First-principles data

HfZrN2 (P4/mmm) by LAK -> unit cell volume 48.25 Å³, number of atoms in the cell 4
Pb₃S₄Zn (Pm-3m) by DFT-r2SCAN -> unit cell volume (Z = 1) 195.2 Å³
rutile GeO₂ (P4₂/mnm) by PET-OMAD-S (machine-learned potential) -> unit cell volume (6 atoms) 56.50 Å³
S₅SeSn₂V (P3m1) by rev-vdW-DF2 -> unit cell volume 195.4 Å³, number of atoms in the cell 9
AuGeSm (Cmc2₁) by DFT-PBEsol -> unit cell volume 262.5 Å³, number of atoms in the cell 12
Bi₂PbSb₂Te₇ (P3m1) by rev-vdW-DF2 -> unit cell volume 405.2 Å³, number of formula units Z 1
GeO₆Si₂ (C222) by rigid-ion Morse (force field) -> unit cell volume 268.0 Å³, number of atoms in the cell 18
AlGeTe₃ (P-31m) by DFT-r2SCAN -> unit cell volume 313.6 Å³, number of formula units Z 2
AuBa₂Pt (Amm2) by DFT-r2SCAN -> unit cell volume 252.3 Å³, number of atoms in the cell 8, volume per atom 31.53 Å³
HfNi₂Si₂ (I4/mmm) by BLYP -> unit cell volume 142.3 Å³, number of formula units Z 2
Hg₃Se₄Zn (P-43m) by PET-MAD-S 1.6+D3(BJ) (machine-learned potential) -> unit cell volume 218.7 Å³, number of atoms in the cell 8
CaIrLa₂O₆ (Pc) by DFT-r2SCAN -> unit cell volume (20 atoms) 285.2 Å³
InO₃Y (Ibca) by DFT-r2SCAN -> unit cell volume 1124 Å³, number of atoms in the cell 80
BaMgGa3 (I-4m2) by DFT-HSE06 -> unit cell volume (10 atoms) 239.0 Å³, volume per atom 23.90 Å³
Pt2Hf3O10 (C2/m) by r²SCAN0 -> unit cell volume 361.8 Å³, number of formula units Z 2
Hg₂MgTe₃ (Imm2) by DFT-HSE06 -> unit cell volume (Z = 2) 417.6 Å³